First-principles data

| crystal | symmetry | system | method | remark | result |
|---|---|---|---|---|---|
| Pt4S3Se5 | P3m1 | +3% biaxial strain in the (0001) plane | r2SCAN+D3(BJ) | - | electronic density of states near the Fermi level (within about 0.4 eV) 0.230 states/eV per atom; ΔE vs. the undeformed cell 20.40 meV atom⁻¹; average in-plane normal stress (+ tensile, − compressive) 5.469 GPa |
| AlBaSn₃SrZn₄ | I2₁2₁2₁, No. 24 | - | r2SCAN+SOC | doubtful | electronic density of states near the Fermi level (within about 0.4 eV) 0.224 states/eV per atom |